Pb4SnS3Se2 in I4/mmm by MACE-MPA-0 (machine-learned potential) => volume of the unit cell (Z = 2) 561.8 Å³